Computed values

hybrid DFT (HSE06) predicts that Ag2HgSnS2Se2 (P1) has a conventional cell volume of 212.2 Å³ and a number of formula units Z of 1. PET-OMat-S (machine-learned potential) gives Mg2NbO3 (C2/m) a conventional cell volume of 124.8 Å³ and a number of formula units Z of 2. RPBE gives HfTiN2 (P4/mmm) a conventional cell volume (4 atoms) of 44.17 Å³. r2SCAN+rVV10 predicts that AcSBr (P2_1/c) has a conventional cell volume (Z = 4) of 386.4 Å³. B3LYP predicts that γ′-Fe4N (Pm-3m) has a conventional cell volume of 57.40 Å³ and a number of formula units Z of 1. DFT (LDA) gives Li3AuCl4 (R3m) a conventional cell volume (hexagonal axes, Z = 3) of 479.8 Å³ and a volume per atom of 19.99 Å³. r2SCAN+rVV10 gives SnSiS3 (P2_1/c) a conventional cell volume (Z = 4) of 482.4 Å³. DFT (PBE) gives ordered In0.25Ga0.75P (Cm) a conventional cell volume of 355.1 Å³, a number of atoms in the cell of 16 and a volume per atom of 22.19 Å³. DFT (r2SCAN) predicts that IrPd2Al2Bi (I4/mmm) has a conventional cell volume (Z = 4) of 412.6 Å³ and a volume per atom of 17.19 Å³. PBE+rVV10L gives InWO3 (Pm-3m) a conventional cell volume (5 atoms) of 63.98 Å³. DFT (r2SCAN) predicts that Be2Zn3S4Te (R3m) has a conventional cell volume (hexagonal axes, Z = 3) of 574.2 Å³. DFT (r2SCAN) predicts that Ga4O3 (Pbca) has a conventional cell volume (Z = 8) of 842.2 Å³. DFT (LDA) gives Ag5In3Sb4 (Pmm2) a conventional cell volume of 267.2 Å³, a number of formula units Z of 1 and a volume per atom of 22.27 Å³. DFT (r2SCAN) gives LaTiSbO6 (P-31c) a conventional cell volume of 245.3 Å³, a number of atoms in the cell of 18 and a volume per atom of 13.63 Å³. r2SCAN+D3(BJ) predicts that C3H5N9 (P-1) has a conventional cell volume (Z = 2) of 325.7 Å³. MACE-MPA-0 (machine-learned potential) predicts that CoAl2 (Cmmm) has a conventional cell volume of 154.2 Å³ and a number of atoms in the cell of 12.